Computed values

[PBEsol] V-Pd-Ni-Ag compound V6Pd3NiAg2 (No. 12): unit-cell volume = 327.3 Å³, number of atoms in the cell = 24